Computed values

We ran r²SCAN on Ti$_2$CoIr (Fm$\bar{3}$m, cubic) and found that its DOS at the Fermi level (SOC included) is 0.58 per eV per atom and its E$_{coh}$ with spin-orbit coupling is 5.81 eV per atom.

We ran r²SCAN on Ti$_4$AuZnC$_2$ (P$\bar{6}$m2, hexagonal) and found that its DOS at the Fermi level (SOC included) is 0.69 per eV per atom.

We ran r2SCAN+rVV10 on Sr5YTe6 (C2/m) and found that its DOS at the Fermi level (SOC included) is 0.25 per eV per atom.

We ran r²SCAN on Rh2IrPt (Pmmm) and found that its DOS at the Fermi level (SOC included) is 1.13 per eV per atom and its E$_{coh}$ with spin-orbit coupling is 5.55 eV per atom.

When TaNbSi$_2$As$_2$ (P4mm, tetragonal) is calculated with r²SCAN, the DOS at the Fermi level (SOC included) is 0.20 per eV per atom.

We ran r²SCAN on NiRhSn4 (P4/mmm) and found that its DOS at the Fermi level (SOC included) is 0.37 per eV per atom.

When Cr$_2$Pd$_4$Pt$_3$ (C2/m, monoclinic) is calculated with r²SCAN, the DOS at the Fermi level (SOC included) is 1.09 per eV per atom.

We ran r²SCAN on HfCuIn$_2$ (P4/mmm, tetragonal) and found that its DOS at the Fermi level (SOC included) is 0.32 per eV per atom.

We ran r²SCAN on BaMg$_2$Au$_4$Zn (R$\bar{3}$m, rhombohedral) and found that its DOS at the Fermi level (SOC included) is 0.39 per eV per atom.

When PdAu6Sn (P-6m2) is calculated with r²SCAN, the DOS at the Fermi level (SOC included) is 0.32 per eV per atom.

When WFe3 (Immm) is calculated with r²SCAN, the DOS at the Fermi level (SOC included) is 0.50 per eV per atom and the E$_{coh}$ with spin-orbit coupling is 5.22 eV per atom.

When Ca$_2$NiRhSb$_2$ (Ibam, orthorhombic) is calculated with r²SCAN, the DOS at the Fermi level (SOC included) is 0.57 per eV per atom.